Simulation summary

When GeWZr in #129 is calculated with mBEEF, the unit cell volume (6 atoms) is 103.7 Å³ and the volume per atom is 17.29 Å³.
We ran DFT-PBEsol on GaIn3P4 in #221 and found that its cell volume is 155.7 Å³ and its number of formula units Z is 1.
We ran DFT (r2SCAN) on SSc4Se2Si in #10 and found that its volume of the unit cell is 158.6 Å³, its number of atoms in the cell is 8 and its volume per atom is 19.82 Å³.
When Ga2PSb in #115 is calculated with r2SCAN+rVV10, the volume of the unit cell is 96.08 Å³ and the number of formula units Z is 1.
We ran MACE-MPA-0+D3(BJ) (machine-learned potential) on HfIn4Pd8Sb4Ti6Zr in #5 and found that its unit cell volume is 939.0 Å³ and its number of formula units Z is 2.
We ran DFT (r2SCAN) on ordered Sn0.1Ge0.9 in #44 and found that its volume of the unit cell (20 atoms) is 479.2 Å³.
We ran DFT (r2SCAN) on SnW in #191 and found that its unit-cell volume (6 atoms) is 127.6 Å³ and its volume per atom is 21.27 Å³.
When La6IrIn3 in Pnnm is calculated with DFT (r2SCAN), the cell volume is 631.0 Å³, the number of atoms in the cell is 20 and the volume per atom is 31.55 Å³.
We ran DFT (r2SCAN) on BaYSe2F in P4/mmm and found that its unit cell volume (Z = 1) is 135.8 Å³.
When InNiTi in #189 is calculated with DFT (r2SCAN), the volume of the unit cell (9 atoms) is 141.8 Å³.
When CdHg2MgSTe3 in #38 is calculated with PET-OMat-S (machine-learned potential), the volume of the conventional unit cell is 1066 Å³ and the number of atoms in the cell is 32.
We ran r2SCAN+rVV10 on GeIn2Te4 in #1 and found that its volume of the unit cell is 2099 Å³ and its number of formula units Z is 9.
We ran DFT (r2SCAN) on Co2KTe2 in #63 and found that its volume of the conventional unit cell is 505.2 Å³ and its number of atoms in the cell is 20.
We ran DFT (r2SCAN) on NiP4Si3 in #121 and found that its cell volume V (16 atoms) is 277.1 Å³.
We ran DFT (r2SCAN) on Mg2RhAg in P4/mmm and found that its cell volume is 65.12 Å³ and its number of atoms in the cell is 4.
We ran r2SCAN+U on FeOs2O6 in C2 and found that its volume of the conventional unit cell (18 atoms) is 186.7 Å³ and its volume per atom is 10.37 Å³.